Crystal  Symmetry  Case  experimental value  Functional  Result
RhNbO4  Imma  -  -  PBEsol, quasi-harmonic to first order, at constant pressure  Cp at 300 K (PBEsol) 110.4 J/(mol K)
CsCl-type CoAl  -  -  standard entropy 54.4 J/(mol K) (cubic, 298 K)  DFT-PBEsol  coefficient of linear expansion at 300 K averaged over the three principal axes 9.136 10⁻⁶/K; average Grüneisen parameter at 300 K 1.666; heat capacity at constant pressure (300 K) 43.90 J/(mol K); S(298.15 K) 42.22 J/(mol K)
rocksalt CsBr  Fm-3m, cubic  -  CsBr (CsCl type, Pm-3m): Grüneisen parameter 2.05 (270 K, thermal expansion); CsBr (Pm-3m): linear thermal expansion coefficient 47 10⁻⁶/K (300 K), heat capacity 52.9 J/(mol K) (298 K), standard entropy 112.94 J/(mol K) (single crystal, 298.15 K)  DFT-PBE  coefficient of linear expansion at 300 K averaged over the three principal axes 44.12 10⁻⁶/K; average Grüneisen parameter at 300 K 1.685; heat capacity at constant pressure (300 K) 52.90 J/(mol K); S(298.15 K) 120.72 J/(mol K)
cadmoselite (CdSe)  -  -  standard entropy 83.3 J/(mol K) (hexagonal, 298 K)  PET-OMAD-S (machine-learned potential)  S(298.15 K) 87.02 J/(mol K)
CuInSnS4  Imma, orthorhombic  temperature: 300  -  self-consistent phonons (a learned potential corrected by r2SCAN, on DFT's structure as the potential relaxed it when warm)  vibrational free energy F_vib at T = 300 K (SCPH, r²SCAN-corrected ML potential) -11.4 meV per atom; SCPH vibrational entropy S_vib at 300 K (r2SCAN-corrected potential) 214.9 J/(mol K); minimum T with no imaginary phonon modes (SCPH + r²SCAN-corrected MLIP) 0.0 K; anharmonicity measure σ^A at 300 K without zero-point motion (SCPH, r2SCAN-corrected potential) 0.26
wolframite InTaO4  -  -  -  PET-OMAD-S (machine-learned potential)  min. optical phonon freq. at Γ (imag. as negative) 104.8 cm⁻¹; coefficient of linear expansion at 300 K averaged over the three principal axes 3.651 10⁻⁶/K; average Grüneisen parameter at 300 K 0.732; heat capacity at constant pressure (300 K) 115.02 J/(mol K); S(298.15 K) 118.68 J/(mol K)
Zr3TiNi4Sn4  P-43m, cubic  -  -  PET-OMAD-S (machine-learned potential)  coefficient of linear expansion at 300 K averaged over the three principal axes 9.085 10⁻⁶/K; average Grüneisen parameter at 300 K 1.597; heat capacity at constant pressure (300 K) 284.3 J/(mol K); S(298.15 K) 373.9 J/(mol K)
half-Heusler TiPtGe  F-43m, cubic  -  -  DFT-PBEsol  min. optical phonon freq. at Γ (imag. as negative) 198.2 cm⁻¹; coefficient of linear expansion at 300 K averaged over the three principal axes 6.968 10⁻⁶/K; average Grüneisen parameter at 300 K 1.586; heat capacity at constant pressure (300 K) 69.93 J/(mol K); S(298.15 K) 91.05 J/(mol K)